First-principles data

* Ge2Zr [Cmcm]: r2SCAN meta-GGA E_above_hull 0.0 meV/atom, cohesive energy (E_coh) 5.11 eV/atom, D(EF) 0.26 per eV per atom, Sommerfeld constant without mass enhancement 1.83 mJ/(mol K²), density 7.17 g cm⁻³